formula  space group  system  functional  remark  result
Sr3STe2  P-3m1  -  DFT-PBEsol  -  harmonic average of the effective mass of holes over crystal directions 0.380 m_0; GH 25.06 GPa; isotropic Young's modulus in the Voigt–Reuss–Hill (VRH) scheme 62.35 GPa; C11 70.91 GPa; C12 21.85 GPa
Sn(100) in contact with α-MoB-structured MoB(110)  -  -  r²SCAN+rVV10  -  W_sep 1.88 J/m²; adhesion work (no more than twice the surface energy of the metal) 1.19 J/m²; θc 0 degrees; interfacial distance 2.09 Å
ZrBi₂  C2/m  -  r²SCAN+rVV10  -  zz component of the Zr electric-field-gradient tensor in its principal axis system -5.33 ×10²¹ V/m²; quadrupole asymmetry parameter for zirconium 0.47; Zr quadrupolar coupling constant CQ (absolute value) 22.7 MHz; highest ν_NQR(Zr) 6.54 MHz
ZnAlAsS  R3m  -  PET-OMAD-S (machine-learned potential)  -  C44 30.83 GPa; Poisson's ratio (Hill) 0.287; longitudinal sound velocity vl (polycrystalline) 5.442 km/s; polycrystalline shear wave velocity 2.973 km/s; θD from elastic constants 357.4 K
TaV₂B₆  P6/mmm  -  DFT-r2SCAN  metallic, and in good metals electrons carry most of the heat  bulk/shear modulus ratio 1.26; longitudinal sound velocity 8.93 km/s; transverse sound velocity 5.54 km/s; average acoustic velocity 6.11 km/s; Debye temperature (ΘD) 899 K; lower limit of lattice thermal conductivity 2.7 W/(m K)
Sc₂OIBr  C2/m  -  r²SCAN+D3(BJ)  -  V/N 23.5 Å^3/atom
ZnMoN₂  P6₃mc  absolute temperature 600 K  DFT-r2SCAN  -  κ_lat 9.7 W/(m K); kL (no isotope scattering) 10 W/(m K); lattice thermal conductivity at a grain size of 100 nm 8.0 W/(m K); thermal diffusivity α (lattice only) 2.7 mm²/s; CV per unit volume 3.59 MJ/(m³ K); anharmonic phonon line width in % of frequency (heat-capacity-weighted average) 2.7
Gd₂NiRu₃  R3̄m  -  DFT-r2SCAN  -  theoretical VBM–CBM gap 0.00 eV
Ca₂SiTeO₇  Imma  start: r²SCAN, carriers: holes  G0W0 from r²SCAN  -  G0W0 hole effective mass along the lightest direction 0.96 m_0; one-shot GW effective mass of holes in the heaviest direction 10.01 m_0; assured m*_DOS,h (G₀W₀) 3.69 m_0; p-type Fermi surface complexity factor Nv*K* from G0W0 2.7; assured G₀W₀ valence-band complexity factor 2.7
TlFeBr₄(001) surface  Pnna  5.1 Å thick film  DFT-r2SCAN  not the ground state  surface electron affinity (EA) 5.23 eV
Cs3AgCa2F9  C2/m  -  DFT-r2SCAN  -  nearest-neighbour Ag–F distance 2.08 Å; nearest-neighbour Ca–F distance 2.22 Å; nearest-neighbour Cs–F distance 3.11 Å
Sr2PI  R-3m  -  r²SCAN+rVV10  -  theoretical minimum direct band gap 1.92 eV; theoretical band gap with SOC 1.80 eV
ZrTe₄  P4/mcc  -  r²SCAN+rVV10  -  average second-order on-site IFC of Zr atoms 156 N/m; average second-order on-site IFC of Te atoms 92 N/m
FePdSb₄(001) surface  P2₁/c  12.8 Å thick film  TASK  -  vacuum work function 3.96 eV
P63/mmc La(0001) on P63/mmc WS2(0001)  -  -  r²SCAN+rVV10  -  shortest interatomic distance across the interface 2.96 Å; interface dipole -1.07 eV
LiMn(CO₃)₂  P1̄  -  r²SCAN+U  -  phonon contribution to the Helmholtz free energy (T = 50 K) 107 meV/atom; phonon contribution to the Helmholtz free energy (T = 100 K) 106 meV/atom; phonon contribution to the Helmholtz free energy (T = 200 K) 100 meV/atom; phonon contribution to the Helmholtz free energy (T = 298 K) 89 meV/atom; phonon contribution to the Helmholtz free energy (T = 600 K) 23 meV/atom; phonon contribution to the Helmholtz free energy (T = 1000 K) -113 meV/atom